When 400 °C-annealed ZnTe with a CdTe content of 10% and phosphorus doping of 10^18 cm⁻³ (growth conditions: 650 °C, anion share 0, 10^−1 bar hydrogen) is calculated with VASP (PBEsol) (remark: in holes, at the solubility limit), the common logarithm of the doping limit per cubic centimetre is 19.90.
We ran our DFT code (r2SCAN) on Ge, doped with 10^20.15 cm⁻³ Ga, grown at 900 °C (remark: in holes, at the solubility limit) and found that its common logarithm of the doping limit per cubic centimetre is 20.94.
We ran HSE06 defect energies with mass action on Nb-doped WS₂ (10^20.52 cm⁻³) grown at 1100 °C with an anion share of 0.78 (remark: in holes, at the solubility limit) and found that its common logarithm of the doping limit per cubic centimetre is 20.64.
When GaSb, doped with 10^20.38 cm⁻³ Si, grown at 520 °C with anion share 0.5 is calculated with our DFT code (r2SCAN) (remark: in holes, at the solubility limit), the common logarithm of the doping limit per cubic centimetre is 19.87.